SiAs₄Se₈ (P-4), light: 638, lifetime: 1, gap: HSE06, bands: semilocal by a photovoltaic cell's simulation (drift-diffusion, with HSE06's gap and AMSET on r²SCAN's bands) => PCE under a 638 nm laser 30.6 %, open-circuit voltage (VOC) at a laser wavelength of 638 nm 1.16 V, Isc per watt of incident laser power at 638 nm 433 mA/W, fill factor (FF) under a 638 nm laser 61 %